Simulation summary

| formula | space group | method | result |
|---|---|---|---|
| orthorhombic Rb2CmCl5 | Pnma | r2SCAN+rVV10 | energy above hull 0.0 meV/atom; cohesive energy 4.07 eV/atom; density 4.30 g/cm³; net moment 0.00 μB per formula unit; formation energy with spin-orbit coupling -2.513 eV/atom |
| orthorhombic La7Pt2S2 | Imm2 | r2SCAN meta-GGA | energy above hull 138 meV/atom; cohesive energy 5.33 eV/atom; density 7.54 g/cm³; formation energy with spin-orbit coupling -1.252 eV/atom |